Calculated properties

Q: What does OFR2 give for ZrNb3 [Fm-3m]?
A: The conventional cell volume (Z = 4) is 298.3 Å³.

Q: What does DFT (r2SCAN) give for K4As2O7Br2 [C2, No. 5]?
A: The conventional cell volume is 640.5 Å³ and the number of formula units Z is 2.

Q: What does DFT (r2SCAN) give for Li3NbS4 [I-42m, No. 121]?
A: The conventional cell volume (16 atoms) is 348.5 Å³ and the volume per atom is 21.78 Å³.

Q: What does DFT (PBEsol) give for CuSb [P63/mmc, No. 194]?
A: The conventional cell volume (4 atoms) is 75.32 Å³ and the volume per atom is 18.83 Å³.

Task: estimate the DFT (r2SCAN) result for Mn2FeAl [Imm2, No. 44].
Answer: conventional cell volume 103.6 Å³ and number of formula units Z 2

Task: estimate the r2SCAN+rVV10 result for Ra2SrS3 [Immm].
Answer: conventional cell volume (Z = 2) 394.2 Å³

Q: What does DFT (PBEsol) give for LuZnSn [F-43m, No. 216]?
A: The conventional cell volume (12 atoms) is 265.9 Å³ and the volume per atom is 22.16 Å³.

Q: What does r2SCAN+D3(BJ)-ATM+SOC give for TaNbRu [Fmm2, No. 42]?
A: The conventional cell volume is 196.7 Å³ and the number of formula units Z is 4.

Q: What does PET-OMAD-S (machine-learned potential) give for TiNb2Mo5 [I4/mmm]?
A: The conventional cell volume is 252.4 Å³, the number of formula units Z is 2 and the volume per atom is 15.77 Å³.

Task: estimate the DFT (r2SCAN) result for LaTiVO6 [P-1, No. 2].
Answer: conventional cell volume (18 atoms) 253.4 Å³

Q: What does DFT (PBEsol) give for SrZrPd2 [P4/mmm, No. 123]?
A: The conventional cell volume is 85.65 Å³, the number of atoms in the cell is 4 and the volume per atom is 21.41 Å³.

Task: estimate the DFT (r2SCAN) result for Ir6CoSi7 [P4/mmm, No. 123].
Answer: conventional cell volume (14 atoms) 178.2 Å³

Q: What does MACE-MPA-0 (machine-learned potential) give for MoSiAs [P4/nmm, No. 129]?
A: The conventional cell volume is 92.74 Å³, the number of atoms in the cell is 6 and the volume per atom is 15.46 Å³.

Q: What does DFT (r2SCAN) give for TaHfN [P31m, No. 157]?
A: The conventional cell volume (Z = 3) is 127.2 Å³.

Task: estimate the optB88-vdW result for Sr2Ti2Sb2OF2 [I4/mmm, No. 139].
Answer: conventional cell volume (Z = 2) 359.9 Å³

Task: estimate the DFT (r2SCAN) result for CsRbAu [C2/m, No. 12].
Answer: conventional cell volume (Z = 4) 690.6 Å³

Task: estimate the DFT (r2SCAN) result for Ge2Te3 [P-3, No. 147].
Answer: conventional cell volume 1611 Å³ and number of atoms in the cell 40

Task: estimate the r2SCAN+rVV10 result for InZrSe2 [C2/m].
Answer: conventional cell volume 208.2 Å³ and number of formula units Z 2

Q: What does r2SCAN+SOC give for HfCuIn [P63/mmc, No. 194]?
A: The conventional cell volume (Z = 2) is 108.7 Å³.

Task: estimate the LAK result for MoRuCo [P63/mmc, No. 194].
Answer: conventional cell volume 81.24 Å³, number of atoms in the cell 6 and volume per atom 13.54 Å³

Q: What does DFT (r2SCAN) give for Sc6Se2TeS3 [C2, No. 5]?
A: The conventional cell volume (Z = 2) is 479.5 Å³ and the volume per atom is 19.98 Å³.

Q: What does vdW-DF3-opt2 give for InGa2Al3As6 [P3m1, No. 156]?
A: The conventional cell volume is 289.5 Å³ and the number of formula units Z is 1.

Task: estimate the DFT (PBE) result for Pb2ZrRuO6 [C2/m].
Answer: conventional cell volume 269.9 Å³ and number of formula units Z 2

Task: estimate the MACE-MPA-0+D3(BJ) (machine-learned potential) result for ordered Mg0.5Zn0.5Se [P-4m2, No. 115].
Answer: conventional cell volume (8 atoms) 195.3 Å³

Q: What does r2SCAN+rVV10 give for Pd4Ge [Cmmm]?
A: The conventional cell volume is 155.9 Å³ and the number of formula units Z is 2.

Task: estimate the DFT (r2SCAN) result for GaAl4 [R-3m, No. 166].
Answer: conventional cell volume (hexagonal axes) 242.1 Å³, number of formula units Z 3 and volume per atom 16.14 Å³

Task: estimate the DFT (PBEsol) result for cubic CoO [Fm-3m, No. 225].
Answer: conventional cell volume 71.96 Å³ and number of formula units Z 4

Task: estimate the DFT (PBEsol) result for Ba3Sr2PbO6 [C2, No. 5].
Answer: conventional cell volume 454.2 Å³ and number of formula units Z 2

Task: estimate the vdW-DF-C09 result for CaSnF6 [Fm-3m].
Answer: conventional cell volume 599.6 Å³ and number of atoms in the cell 32

Q: What does PET-OMat-S (machine-learned potential) give for WPtCu [I4mm, No. 107]?
A: The conventional cell volume is 86.97 Å³ and the number of atoms in the cell is 6.

Task: estimate the DFT (PBEsol) result for NaLaRu2O6 [P4/mmm, No. 123].
Answer: conventional cell volume 117.4 Å³ and number of atoms in the cell 10

Task: estimate the r2SCAN+rVV10 result for Rb2HOBr [P21/m, No. 11].
Answer: conventional cell volume (10 atoms) 254.7 Å³